Computed values

crystal	symmetry	theory	result
CuNiIO$_6$	P4$_2$nm, #102	r²SCAN	m(Cu) 0.93 μB; m(Ni) -1.38 μB
AgMnSe$_2$	P3m1, #156	r²SCAN	m(Mn) 3.98 μB
KZnPuBr$_6$	P$\bar{3}$1c, #163	r2SCAN+U	m(Pu) 4.81 μB
Mo$_2$Ni$_3$P	P6$_3$/mmc, #194	r²SCAN	m(Mo) 0.07 μB; m(Ni) 0.39 μB
ScFe$_4$B$_4$	P2$_1$/m, #11	r²SCAN	m(Sc) -0.04 μB
KCr$_2$HfO$_8$	C2/m, #12	r2SCAN+U	m(Cr) 0.44 μB
Nb6VRh	Pm-3	r²SCAN	m(V) 1.46 μB
NaNi(SO$_4$)$_2$	C2/m, #12	r2SCAN+U	m(Ni) 1.52 μB
MgCrPuO6	P-31c	r2SCAN+U	m(Cr) 2.11 μB; m(Pu) 2.11 μB; m(O) -0.17 μB
La$_2$Ni$_8$RhAl	Cmmm, #65	r²SCAN	m(La) -0.04 μB; m(Rh) 0.29 μB
matlockite-type CeOBr	-	r2SCAN+rVV10	m(Ce) 0.94 μB
C$_{18}$H$_{28}$CuN$_6$O$_{10}$	P$\bar{1}$, #2	r2SCAN+rVV10	m(Cu) 0.64 μB
Ag$_2$CuPuO$_6$	C2/m, #12	r²SCAN	m(Ag) -0.07 μB; m(Cu) 0.09 μB; m(Pu) 1.27 μB
NiPd$_2$	Pnma, #62	r²SCAN	m(Ni) 1.14 μB
NaCoMnCl$_6$	C2/c, #15	r2SCAN+U	m(Mn) 3.81 μB
TaMoPt$_2$	I4/mmm, #139	r²SCAN	m(Mo) 0.31 μB; m(Pt) 0.03 μB
UCo3B2	P6/mmm	r²SCAN	m(U) 1.69 μB; m(Co) -0.12 μB
EuGaSnH	P3m1	r²SCAN	m(Eu) 6.74 μB
SrVO3	Cmcm	r2SCAN+U	m(V) 0.74 μB
Ba$_2$Bi$_2$CuZnF$_{14}$	C2/c, #15	r²SCAN	m(Cu) 0.77 μB
GdOs$_2$GeSi	I4mm, #107	r²SCAN	m(Gd) 7.10 μB
BaAc$_2$Mn$_2$O$_7$	I4/mmm, #139	r2SCAN+U	m(Mn) 3.52 μB
Y$_6$IrBr$_{10}$	P$\bar{1}$, #2	r2SCAN+rVV10	m(Ir) -0.04 μB
MnPd$_5$P	P4/mmm, #123	r²SCAN	m(Mn) 4.26 μB
Ti$_5$Ta$_2$Pd	Fmm2, #42	r²SCAN	m(Ta) -0.06 μB
Zr$_3$TaV$_8$	R3m, #160	r²SCAN	m(Ta) -0.16 μB
CoNi9Sb2	P4/mmm	r²SCAN	m(Co) 2.11 μB
MnPdGe	P$\bar{6}$2m, #189	r²SCAN	m(Mn) 3.90 μB; m(Pd) -0.04 μB
CaMg$_{14}$CrO$_{16}$	Pmmm, #47	r2SCAN+U	m(Cr) 3.17 μB
Y$_2$Cr$_4$Co$_3$C$_3$	C2/c, #15	r²SCAN	m(Y) -0.09 μB
C$_{16}$H$_{12}$CuN$_4$O$_4$	C2/c, #15	r2SCAN+rVV10	m(Cu) 0.67 μB
RbMgPuCl$_6$	P$\bar{3}$1c, #163	r2SCAN+rVV10	m(Pu) 4.71 μB